First-principles data

pentatitanium trisilicide (Ti5Si3) (space group P63/mcm, #193) by time-dependent r²SCAN => main peak of electron energy loss by TDDFT 18.7 eV